{"formula": "double perovskite La2O6TiZn", "xc": "HSEsol", "total magnetic moment [μB/formula unit]": 0.00}
{"formula": "Ta4Co6RhCu", "sg": "Cm", "xc": "r²SCAN", "remark": "another spin order may be lower", "total magnetic moment [μB/formula unit]": 8.72}
{"formula": "double perovskite Ba2DyO6Sb", "xc": "r²SCAN", "remark": "4f moments left out", "total magnetic moment [μB/formula unit]": 0.00}
{"formula": "Co2HfZr", "sg": "Fm-3m, #225", "xc": "r²SCAN", "total magnetic moment [μB/formula unit]": 1.94}